{"formula": "Ga2AtBr", "sg": "C2/m", "xc": "r2SCAN+rVV10", "cell volume V [Å³]": 559.5, "number of atoms in the cell": 16}